Q: What does r2SCAN+rVV10 shifted to the HSE06 gap give for monoclinic Br₆LiPa (space group C2)?
A: The n(589 nm) at 4° from the a axis is 2.03, the refractive index nb at 589 nm is 2.05 and the n(589 nm) nearly ⊥ ab is 2.06.

Q: What does r2SCAN shifted to the HSE06 gap give for triclinic Pr₆S₁₇Si₄ (space group P1̄)?
A: The n(589 nm) at 37° from the a axis is 2.46, the index of refraction at 589 nm along a principal axis tilted 42° from b is 2.50 and the 589 nm refractive index for polarization 28° off the c-axis is 2.53.

Task: estimate the r2SCAN shifted to the HSE06 gap result for orthorhombic F₃HMg₂ (space group Amm2).
Answer: refractive index for 589 nm light polarised parallel to the a-axis 1.49, refractive index nb at 589 nm 1.45 and refractive index for 589 nm light polarised parallel to the c-axis 1.47

Q: What does r2SCAN+U shifted to the HSE06 gap give for tetragonal Ca₂F₆Ni (space group P4₂/mnm)?
A: The RI at 589 nm (polarization ⊥ c) is 1.45 and the refractive index for 589 nm light polarised parallel to the c-axis is 1.48.

Task: estimate the r2SCAN+U+rVV10 shifted to the HSE06 gap result for trigonal I₆VZr (space group P3̄1m).
Answer: RI at 589 nm (polarization ⊥ c) 2.50 and refractive index for 589 nm light polarised parallel to the c-axis 3.46

Q: What does r2SCAN+U shifted to the HSE06 gap give for CoNb2O6 (space group P42/mnm)?
A: The RI at 589 nm (polarization ⊥ c) is 2.49 and the refractive index for 589 nm light polarised parallel to the c-axis is 2.55.

Task: estimate the r2SCAN+rVV10 shifted to the HSE06 gap result for rhombohedral B₂H₆Sr (space group R3m).
Answer: RI at 589 nm (polarization ⊥ c) 1.79 and refractive index for 589 nm light polarised parallel to the c-axis 1.72

Task: estimate the r2SCAN shifted to the HSE06 gap result for tetragonal Ca₂LiN₄Np (space group I4/mmm).
Answer: RI at 589 nm (polarization ⊥ c) 3.27 and refractive index for 589 nm light polarised parallel to the c-axis 2.81

Q: What does r2SCAN shifted to the HSE06 gap give for monoclinic BaF₅La (space group C2/c)?
A: The n(589 nm) at 39° from the a axis is 1.54, the 589 nm refractive index for polarization 42° off the c-axis is 1.56 and the refractive index nb at 589 nm is 1.56.

Q: What does r2SCAN+rVV10 shifted to the HSE06 gap give for monoclinic AgSe₃SrY (space group C2/m)?
A: The n(589 nm) at 7° from the a axis is 2.77, the n(589 nm) nearly ⊥ ab is 2.84 and the refractive index nb at 589 nm is 2.84.

Task: estimate the r2SCAN+U shifted to the HSE06 gap result for RbVP2O7 (space group P21/c).
Answer: n(589 nm) at 11° from the a axis 1.64, refractive index nb at 589 nm 1.68 and 589 nm refractive index for polarization 27° off the c-axis 1.69

Task: estimate the r2SCAN+rVV10 shifted to the HSE06 gap result for monoclinic Ag₃KTe₂ (space group C2/m).
Answer: refractive index nb at 589 nm 3.01, n(589 nm) at 35° from the a axis 3.13 and 589 nm refractive index for polarization 11° off the c-axis 3.55